DFT results

When BNH2Br2 (Cmc21) is calculated with r2SCAN+rVV10, the occupation n_2p per B atom is 1.4, the B 2p-band center vs. VBM (occupied states) is -4.55 eV, the occupation n_2p per N atom is 4.1, the N 2p-band center vs. VBM (occupied states) is -6.95 eV, the occupation n_1s per H atom is 0.4 and the H 1s-band center vs. VBM (occupied states) is -7.09 eV.
When Sr5P4 (Cmce) is calculated with r2SCAN+rVV10, the occupation n_3p per P atom is 4.7 and the P 3p-band center vs. VBM (occupied states) is -1.68 eV.
When double perovskite Ba2YSbO6 (Fm-3m) is calculated with r2SCAN, the occupation n_5p per Sb atom is 1.1, the Sb 5p-band center vs. VBM (occupied states) is -4.01 eV, the occupation n_2p per O atom is 5.1 and the O 2p-band center vs. VBM (occupied states) is -1.66 eV.
When LaAs2 (I41/amd) is calculated with r2SCAN, the occupation n_5d per La atom is 2.0, the occupation n_4f per La atom is 0.2, the centroid of the occupied La 4f PDOS (EF = 0) is -1.75 eV, the occupation n_4s per As atom is 1.6, the centroid of the occupied As 4s PDOS (EF = 0) is -10.71 eV and the occupation n_4p per As atom is 3.4.